Computed values

When tetragonal AgCrZr2 (No. 123) is calculated with N12, the theoretical electronic band gap is 0.00 eV.
We ran G0W0 with spin-orbit coupling on MgBe2Se3 (Cc) and found that its theoretical electronic band gap is 4.29 eV.